formula; space group; theory; orbital magnetic moment of the most magnetic atom (r2SCAN) [Bohr magnetons]
niobium iron boride (Nb2FeB2); No. 127; r2SCAN with spin-orbit coupling in second variation; 0.048